Computed values

When SrRuO4 (I41/a) is calculated with HSE06, the calculated energy gap is 2.18 eV.
When RbCoMoCl6 (C2) is calculated with HSE06, the calculated smallest direct gap is 3.33 eV.
We ran PBEsol on SrMg5As4 (P-3m1) and found that its bulk modulus is 54 GPa.
We ran r²SCAN on CsK2PdF5 (P4/mbm) and found that its one-dimensional rms displacement of Cs atoms at 0 K is 0.047 Å, its one-dimensional rms displacement of K atoms at 0 K is 0.060 Å, its one-dimensional rms displacement of Pd atoms at 0 K is 0.040 Å and its one-dimensional rms displacement of F atoms at 0 K is 0.074 Å.
When TiCu4Ag (F-43m) is calculated with r²SCAN, the bulk modulus is 153 GPa.
When Li at an interstitial site in B-type yttrium sesquioxide (in the growth that favours it most) is calculated with r2SCAN with HSE06 band edges (remark: further charges may be stable), the E_form at the VBM (q = +1) is -3.33 eV.
When SrCa2Au6 (Immm) is calculated with r²SCAN, the Au 5d orbital occupancy per atom is 9.8 and the centre of gravity of the occupied Au 5d states with respect to the Fermi energy is -4.38 eV.
When RbLiMo3O10 (Pnma) is calculated with r²SCAN, the effective mass of electrons is 2.50 m0.
When Ta2NbO6 (P42/mnm) is calculated with r²SCAN, the energy above hull (E_hull) is 67 meV per atom, the cohesive energy is 7.21 eV per atom, the mass density is 8.58 g/cm³ and the SOC-corrected formation energy is -2.830 eV per atom.
We ran r²SCAN on spinel MgRh2O4 (Fd-3m) (temperature: 300) and found that its maximum directional lattice thermal conductivity at 300 K from the Boltzmann transport equation with r2SCAN is 56.03 W m⁻¹ K⁻¹, its κ_L (avg., isotopically pure, 300 K, r2SCAN-BTE) is 56.33 W m⁻¹ K⁻¹, its relative weight of four-phonon processes in the scattering of heat-conducting phonons at 300 K (r2SCAN Boltzmann transport) is 2.6 %, its phonon mean free path at 50% cumulative lattice thermal conductivity at 300 K (BTE, r2SCAN) is 205.5 nm, its r2SCAN-BTE κ_l ∥ a at 300 K is 56.03 W m⁻¹ K⁻¹ and its BTE-calculated b-direction phonon thermal conductivity κ_ph at 300 K in r2SCAN is 56.03 W m⁻¹ K⁻¹.
When C48H20I4 (P-1) is calculated with rVV10, the bulk modulus is 12 GPa.
When TeSe2 (R-3m) is calculated with HSE06, the calculated smallest direct gap is 0.38 eV, the bandgap calculated with spin–orbit coupling (SOC) is 0.20 eV and the calculated SOC-corrected minimum direct gap is 0.20 eV.